Computed values

Calculations on intermetallic TiNi2Ga5 (space group I4/mmm) with r2SCAN yield an elastic tensor component C11 of 228 GPa, an elastic tensor component C12 of 68.7 GPa, an elastic tensor component C13 of 92.5 GPa, an elastic tensor component C33 of 223 GPa, an elastic tensor component C44 of 74.0 GPa and an elastic tensor component C66 of 68.3 GPa. With PBEsol, we obtain for intermetallic La5Ag (space group P4/mmm) an atomic volume of 31 Å^3/atom. Calculations on ordered Zr0.5Ti0.5Co (space group P42/mmc) with BEEF-vdW yield a net spin moment of 0.5 Bohr magnetons per atom. Calculations on manganese beryllium zinc oxide (MnBeZn2O4) (space group I-42m) (-1.6% uniaxial strain along [110]) with r²SCAN+rVV10 yield a net spin moment of 0.6 Bohr magnetons per atom. Calculations on cobalt nickel silicide (Co3NiSi4) (space group R3) with vdW-DF3-opt2 yield an average DOS within approximately ±0.2 eV of the Fermi level of 0.385 states/eV per atom. Calculations on the point defect S_{i} in sodium lutetium sulfide (space group R-3m) (in the growth that favours it most) with r²SCAN with HSE06 band edges yield a charge-state +2 formation energy (E_F at the VB maximum) of 1.08 eV, a charge-state +1 formation energy (E_F at the VB maximum) of 1.24 eV, a charge-state 0 formation energy (E_F at the VB maximum) of 1.74 eV, a charge-state -1 formation energy (E_F at the VB maximum) of 5.40 eV and a charge-state -2 formation energy (E_F at the VB maximum) of 7.96 eV. With r²SCAN+rVV10 and r²SCAN, we obtain for praseodymium lutetium selenide (PrLuSe3) (space group Cmcm) a vibrational frequency with the highest IR intensity of 146 cm⁻¹, an absolute infrared intensity of the most intense band of 441 km/mol, a total intensity of the IR-active modes of 1427 km/mol and a wavenumber of the highest-lying longitudinal polar phonon of 235 cm⁻¹. With RPBE, we obtain for intermetallic Hf2Fe3Ir(10-10) (space group P63/mmc) (remark: on (10−10), with the saddle 0.52 eV below the gas) a dissociative adsorption barrier of gas-phase H2O (RPBE) of 0.00 eV. Calculations on Th3P4-type Pa3As4 with r2SCAN yield a magnitude of m_s(Pa) with SOC of 0.62 μB and a total spin magnetic moment with spin-orbit coupling of 2.49 μB per formula unit. Calculations on strontium calcium platinum oxide (Sr2CaPtO6) (space group P21/c) with r2SCAN yield an unsigned quadrupole coupling constant (QCC) of Ca of 0.381 MHz and a maximum calcium nuclear quadrupole resonance (NQR) frequency of 0.076 MHz. Calculations on ordered Cd0.2Zn0.8O (space group R3m) (+1% biaxial strain in the (0001) plane) with HSE06 yield a lowest q = 0 optical phonon frequency ν_opt (minus sign if imaginary) of 43.71 cm⁻¹. Calculations on copper chromium vanadium selenide (CuCr4VSe8) (space group F-43m) with r²SCAN and HSE06 yield an elastic tensor component C11 of 114 GPa, an elastic tensor component C12 of 62.3 GPa and an elastic tensor component C44 of 37.6 GPa. Calculations on intermetallic Y3Cu4Zn2 (space group Amm2) with r2SCAN yield a real part of the dielectric function at 633 nm of -1.2 and an imaginary part of the dielectric function at 633 nm of 12. Calculations on Rb2InBiI6 (space group R3) with HSE06 yield a calculated bandgap energy of 1.6 eV. Calculations on Ca2PdInN (space group P4/mmm) with mBEEF yield an atomic volume of 20 Å^3/atom. Calculations on the (110) face of chromium iridium nitride (Cr3IrN) (space group Pm-3m) (terminated by 2 Cr over CrIrN and, on the other side, terminated by CrIrN over 2 Cr) with r2SCAN yield a mean E_surf of 2.51 J/m^2 and a tensile surface stress averaged over both faces and all in-plane directions of 1.6 N/m. Calculations on Sc3MgIr4 (space group R-3m) with r2SCAN yield a wavelength of the reflectance dip of 400 nm and a dip reflectance of 32 %. With r2SCAN, we obtain for Ca2Au9Zn3 (space group C222) a bulk resistivity times mean free path along the axis where the product is largest of 17.8 ×10⁻¹⁶ Ω m². With r2SCAN, we obtain for ordered CaCu4Sb0.5As1.5 (space group Amm2) an average DOS within approximately ±0.4 eV of the Fermi level of 0.216 states/eV per atom and a ΔE_mix vs. P42/mnm CaCu4Sb2 and P42/mnm CaCu4As2 of 9.235 meV per atom. With r2SCAN, we obtain for the (010) surface of Zr2Al3 (space group Fdd2) an E_surf of 2.1 J/m^2. With r2SCAN, we obtain for Cl on Se's site next to O on Se's site in 2H-WSe2 (space group P63/mmc) a pair binding energy (energy cost of separating the pair) for Cl_{Se}^• + O_{Se}^× → (Cl_{Se}-O_{Se})^• of 0.12 eV. Calculations on dysprosium oxymolybdate (space group C2/c) with r²SCAN+U yield a density of 7.53 g/cm^3 and a decomposition energy (negative if stable) of -45 meV per atom. Calculations on AgGeSbO5 (space group C2/c) with r²SCAN+SOC (remark: The undoped crystal's own electrons and holes change the coefficient by 10 μV/K or more up to 10¹⁸ per cm³ at 600 K and up to 10²⁰ at 900 K, and the second set's often at heavier doping and lower temperature too. Those values, of which some even have their sign reversed, hang on the gap, and on giving electrons and holes the same relaxation time. r2SCAN usually makes a gap too narrow. HSE06 gives these bands a gap of 2.05 eV; The holes are so heavy that they may hop rather than move in bands, which the calculation assumes) yield a 600 K thermoelectric power (TEP) without doping of -646 μV K⁻¹ and a 900 K thermoelectric power (TEP) without doping of -434 μV K⁻¹. Calculations on nickel disilicide (space group Fm-3m) with r²SCAN+SOC yield an average DOS within approximately ±0.4 eV of the Fermi level of 0.283 states/eV per atom. Calculations on the (100) surface of BaYCuS3 (space group Cmcm) (ending in BaYCuS3 over BaYCuS3) with r2SCAN yield a shift of the outer Ba atoms toward the vacuum, relative to the slab midplane of 0.03 Å, a shift of the outer Y atoms toward the vacuum, relative to the slab midplane of -0.34 Å and a shift of the outer Cu atoms toward the vacuum, relative to the slab midplane of -0.33 Å. Calculations on barium zirconium sulfide (Ba3Zr2S7) (space group I4/mmm) with HSE06+SOC yield a 600 K thermoelectric power (TEP) without doping of -790 μV K⁻¹ and a 900 K thermoelectric power (TEP) without doping of -554 μV K⁻¹. With PET-OMat-S (machine-learned potential), we obtain for Ni4In3Sn3 (space group P2/m) (1 + 1 superlattice) a B_0 of 91 GPa. With r²SCAN+rVV10, we obtain for CrSbS3 (space group P21/m) a principal component of the electric field gradient at the chromium site of 1.05 ×10²¹ V/m², a Cr-site field-gradient asymmetry parameter of 0.55, an unsigned quadrupole coupling constant (QCC) of Cr of 3.81 MHz, a maximum chromium nuclear quadrupole resonance (NQR) frequency of 2.00 MHz, a principal component of the electric field gradient at the antimony site of -13.8 ×10²¹ V/m² and a Sb-site field-gradient asymmetry parameter of 0.34. With HSE06, we obtain for hafnium titanium nitride (Hf2TiN2) (space group C2/m) a calculated bandgap energy of 0.0 eV. Calculations on KF·2H2O(010) (space group Pmc21) (terminated by FH2 over H, from the bulk band edges) with HSE06 yield a VBM depth below vacuum of 7.1 eV. With DD-RSH-CAM, we obtain for the point defect W_{Nb} in indium niobate (space group P2/c) a luminescence band width at 300 K for capture of a hole by the defect with charge 0 of 0.73 eV. Experimentally, Tl3AsSe3 (R3m) has a band gap of 1.3 eV. With HSE06, we obtain for thallium arsenic selenide (space group R3m) a calculated bandgap energy of 1.3 eV.